First-principles data

Compound & Symmetry & Method & Distance to the convex hull [meV/atom] & E_coh [eV per atom] & Density of states at the Fermi energy [per eV per atom] & Sommerfeld constant without mass enhancement [mJ/(mol K²)] & Density [g/cm3] \\
\hline
Nb2V3Ge & P63/mmc & r2SCAN & 21 & 5.41 & 0.95 & 13.38 & 7.60 \\